Calculations on tetragonal BaTiO₃ (210)/Li₃As (101̄0) with r2SCAN+rVV10 yield a minimum atom–atom distance between film and substrate of 1.76 angstrom.

Calculations on I4/mmm ZrH2(101) on P21/c As2Se3(010) with r2SCAN+rVV10 yield a minimum atom–atom distance between film and substrate of 2.31 angstrom and an interface dipole of -1.33 eV.

Calculations on MgCu₂ (111)/hexagonal CdSe (101̄0) with r2SCAN+rVV10 yield a minimum atom–atom distance between film and substrate of 2.44 angstrom and an interface dipole of -0.259 eV.

Calculations on Pd₂Si (101̄0)/HgCdO₂ (100) with r2SCAN+rVV10 yield a minimum atom–atom distance between film and substrate of 1.63 angstrom and an interface dipole of -0.223 eV.